First-principles data

LaNiGa2 [Cmmm, orthorhombic] was studied in r2SCAN+rVV10, where its enthalpy of formation equals -0.68 eV/atom.